Simulation summary

With r2SCAN, we obtain for BaPb₂BrF₅ (space group #129) (at 300 K) a heat-carrier mean free path (median) of 7.4 nm, a median phonon group velocity (heat-carrying modes) of 1.5 km/s and a median relaxation time of heat-carrying phonons of 4.6 ps.